Computed values

LaHSe (P6_3/mmc)
functional: DFT-PBE
cell volume V: 118.7 Å³
number of atoms in the cell: 6
volume per atom: 19.79 Å³

Sr2IrO2S2 (Imm2)
functional: DFT-PBE
cell volume V: 262.8 Å³
number of formula units Z: 2
volume per atom: 18.77 Å³

intermetallic BaCaZn2Sn2 (P-3m1)
functional: vdW-DF3-opt2
cell volume V: 161.3 Å³
number of formula units Z: 1
volume per atom: 26.89 Å³

intermetallic CrMoAu10 (C2/m)
functional: PET-OMat-S (machine-learned potential)
cell volume V (Z = 2): 415.8 Å³
volume per atom: 17.33 Å³